Simulation summary

* cubic ThP (Fm-3m): phonons alone in PBEsol, at 300 K electron mean free path at 300 K 10.1 nm
* cubic ScTaTcIr (F-43m): phonons alone in r²SCAN, at 300 K electron mean free path at 300 K 66.9 nm
* hexagonal SrPdP (P63/mmc): phonons alone in PBEsol, at 300 K electron mean free path at 300 K 5.8 nm
* cubic MgNiAs (F-43m): phonons alone in PBEsol, at 300 K electron mean free path at 300 K 6.5 nm
* tetragonal RaAuH2 (I4/mcm): phonons alone in PBEsol, at 300 K electron mean free path at 300 K 5.9 nm
* tetragonal YbRu2P2 (I4/mmm): phonons alone in PBEsol, at 300 K electron mean free path at 300 K 13.9 nm
* tetragonal Li4Mg2AlSi (P-4m2): phonons alone in PBEsol, at 300 K electron mean free path at 300 K 17.6 nm
* tetragonal Au3Cd (I4/mmm): phonons alone in PBEsol, at 300 K electron mean free path at 300 K 18.3 nm